{"formula": "GeSbTe glass (atomic ratio Ge:Sb:Te = 19:22:59)", "xc": "r²SCAN with HSE06's shift", "remark": "a learned potential made the glass; this method failed a lab check: Tauc gap, between like materials", "calculated optical band gap (Tauc) [eV]": 0.595}